Simulation summary

With r²SCAN+U, harmonic, we obtain for Ra2SrMoO6 (C2/m, No. 12) (element: Sr) a softest zone-centre optic mode frequency (r²SCAN+U, negative when imaginary) of 31 1/cm, a highest Γ-point phonon frequency without LO-TO splitting (r2SCAN+U) of 785 1/cm, a lowest vibrational frequency among modes that double the unit cell (r2SCAN with Hubbard U, negative for an unstable mode) of 35 1/cm, a largest imaginary phonon frequency (r2SCAN+U, reported as negative, 0 if none) of 0 1/cm, a maximum phonon frequency (r2SCAN+U) of 786 1/cm and a centroid of the r2SCAN+U phonon DOS of 268 1/cm.